CuLaPb in P6₃mc / r²SCAN / conventional cell volume 152.7 Å³ / number of atoms in the cell 6
KO3At in R3c / PBEsol0 / conventional cell volume (hexagonal axes) 486.6 Å³ / number of atoms in the cell 30 / volume per atom 16.22 Å³
CuF₆InRb in P312 / MS-B86bl / conventional cell volume 170.8 Å³ / number of atoms in the cell 9
magnesium titanium trioxide in R3m / GGA-PBE / conventional cell volume (hexagonal axes) 181.0 Å³ / number of formula units Z 3
CaCoH₆Li in F4̄3m / LDA / conventional cell volume (Z = 4) 286.9 Å³
Pd₆SnSr in P4/mmm / r²SCAN / conventional cell volume 277.0 Å³ / number of atoms in the cell 16 / volume per atom 17.31 Å³
AsTi₂ in P6̄2m / GGA-PBEsol / conventional cell volume (9 atoms) 140.1 Å³
C₃H₆ClNO in P2₁/c / r2SCAN+rVV10 / conventional cell volume 468.5 Å³ / number of formula units Z 4 / volume per atom 9.760 Å³
BaBi₂Ru₂ in I4/mmm / MACE-MPA-0 (machine-learned potential) / conventional cell volume 255.1 Å³ / number of formula units Z 2
Mg₂ScSn₃ in Cmmm / GGA-PBEsol / conventional cell volume (12 atoms) 269.8 Å³
HNiSe₂ in Pmn2₁ / r2SCAN+rVV10 / conventional cell volume 134.6 Å³ / number of formula units Z 2
Au₃RhZr₂ in P4mm / r²SCAN / conventional cell volume 108.8 Å³ / number of atoms in the cell 6
Br₄GePb in C2/m / GGA-PBE / conventional cell volume 375.6 Å³ / number of formula units Z 2 / volume per atom 31.30 Å³
Ba2SrS3 in P-3m1 / GGA-PBEsol / conventional cell volume 180.6 Å³ / number of atoms in the cell 6 / volume per atom 30.10 Å³
Fe₂NiPt in Pmmm / MACE-MPA-0 (machine-learned potential) / conventional cell volume 51.48 Å³ / number of formula units Z 1
Ca₂H₃InO₄ in P3̄m1 / r²SCAN / conventional cell volume 250.2 Å³ / number of formula units Z 2
KWSbO6 in P1 / r²SCAN / conventional cell volume 246.1 Å³ / number of formula units Z 2
NbPt in P4/mmm / r2SCAN+SOC / conventional cell volume (Z = 1) 32.24 Å³ / volume per atom 16.12 Å³
N₅Ta₂Ti₂Zr in Immm / GGA-PBE / conventional cell volume (Z = 2) 212.4 Å³ / volume per atom 10.62 Å³
CdHgSSe in R3m / PET-OMat-S (machine-learned potential) / conventional cell volume (hexagonal axes) 681.9 Å³ / number of formula units Z 6
Pb2STe in Pmc21 / r²SCAN (remark: doubtful: it relaxed to a cell whose proportions differ from the given one's by over 8%) / conventional cell volume (8 atoms) 301.4 Å³
BaMn3(PO4)3 in Imma / r²SCAN / conventional cell volume (Z = 4) 974.3 Å³
GeN₈Si₅ in I4̄ / GGA-PBEsol / conventional cell volume 276.6 Å³ / number of formula units Z 2
hexagonal iron monoselenide / MACE-MPA-0 (machine-learned potential) / conventional cell volume (4 atoms) 64.12 Å³ / volume per atom 16.03 Å³
As₂Au₂BaCd in P3̄m1 / GGA-PBEsol / conventional cell volume (6 atoms) 135.5 Å³
CrKLiO₄ in I4̄ / HSE / conventional cell volume 247.5 Å³ / number of formula units Z 2 / volume per atom 17.68 Å³
Mo3Pt12Al in P4/mmm / GGA-PBEsol / conventional cell volume (16 atoms) 239.3 Å³ / volume per atom 14.96 Å³
ordered Sn₀.₂₅Ge₀.₇₅ in R3m / GGA-PBEsol / conventional cell volume (hexagonal axes) 309.1 Å³ / number of atoms in the cell 12
Zr2SnGeTe2 in P-4m2 / r²SCAN / conventional cell volume 139.0 Å³ / number of atoms in the cell 6
AlO₄W in P2₁/c / r²SCAN / conventional cell volume (Z = 2) 121.3 Å³
As₂GaIn₄P₃ in R3m / r²SCAN / conventional cell volume (hexagonal axes) 771.6 Å³ / number of formula units Z 3
C₃Ge₅ in P4̄3m / GFN1-xTB (tight binding) / conventional cell volume (8 atoms) 122.5 Å³